Crystal & Space group & Method & Result \\
\hline
C6H4O4N2·2H2O & P-1 & r2SCAN+rVV10 & distance between the nearest hydrogen and oxygen atoms 0.97 Å; distance between the nearest carbon and hydrogen atoms 1.08 Å; distance between the nearest carbon and oxygen atoms 1.23 Å; distance between the nearest carbon and nitrogen atoms 1.33 Å \\
As2Se3 & C2/m & r2SCAN+rVV10 & distance between the nearest arsenic and selenium atoms 2.42 Å \\
BeSiAsP & I212121 & r2SCAN & distance between the nearest beryllium and phosphorus atoms 2.19 Å; distance between the nearest beryllium and arsenic atoms 2.24 Å; distance between the nearest silicon and phosphorus atoms 2.27 Å \\
Ba₂ZnAl₄Ge₃ & P4̄m2, No. 115 & r2SCAN & distance between the nearest aluminum and germanium atoms 2.65 Å; distance between the nearest zinc and aluminum atoms 2.65 Å; distance between the nearest barium and zinc atoms 3.43 Å \\
ScNbPt₆ & P4/mmm, No. 123 & r2SCAN & distance between the nearest niobium and platinum atoms 2.78 Å; distance between nearest platinum atoms 2.78 Å; distance between the nearest scandium and platinum atoms 2.81 Å \\
EuAg₃P₂S₈ & C2/c, No. 15 & r2SCAN & distance between the nearest phosphorus and sulfur atoms 2.03 Å; distance between the nearest silver and sulfur atoms 2.54 Å; distance between the nearest europium and sulfur atoms 2.90 Å \\
C₁₆H₂₀AuN₄NaO₄S₆ & P1̄, No. 2 & r2SCAN+rVV10 & distance between the nearest gold and sulfur atoms 2.32 Å; distance between the nearest sodium and oxygen atoms 2.33 Å \\
Y₆AtO₁₂ & R3̄, No. 148 & r2SCAN & distance between the nearest astatine and oxygen atoms 2.09 Å; distance between the nearest yttrium and oxygen atoms 2.21 Å \\
Li3MnSb4O12 & P1 & r2SCAN+U & distance between the nearest antimony and oxygen atoms 1.97 Å; distance between the nearest lithium and oxygen atoms 1.99 Å; distance between the nearest manganese and oxygen atoms 2.06 Å \\
La₂CuInS₅ & Pnma, No. 62 & r2SCAN & distance between the nearest copper and sulfur atoms 2.26 Å; distance between the nearest indium and sulfur atoms 2.58 Å; distance between the nearest lanthanum and sulfur atoms 2.92 Å \\
TlBSe3 & Cc & r2SCAN & distance between the nearest boron and selenium atoms 2.05 Å; distance between the nearest thallium and selenium atoms 3.30 Å \\
RbPO₃ & P2₁/c, No. 14 & r2SCAN & distance between the nearest phosphorus and oxygen atoms 1.49 Å; distance between the nearest rubidium and oxygen atoms 2.90 Å \\
Y₄In & C2/m, No. 12 & r2SCAN & distance between nearest yttrium atoms 3.40 Å; distance between the nearest yttrium and indium atoms 3.42 Å \\
Pu(SO₄)₂ & R3, No. 146 & r2SCAN+U & distance between the nearest sulfur and oxygen atoms 1.42 Å; distance between the nearest plutonium and oxygen atoms 2.22 Å \\
Sr₄Zr₃O₁₀ & I4/mmm, No. 139 & r2SCAN & distance between the nearest zirconium and oxygen atoms 2.07 Å; distance between the nearest strontium and oxygen atoms 2.40 Å \\
Fe₂CoAl₈ & C2/m, No. 12 & r2SCAN & distance between the nearest cobalt and aluminum atoms 2.37 Å; distance between the nearest iron and aluminum atoms 2.45 Å \\